TlBiTiSnO6 (R3m) by r2SCAN with the gap of HSE06, with independent particles => optical constant k of the film at 633 nm 0.00, index of refraction of the film at 633 nm 2.41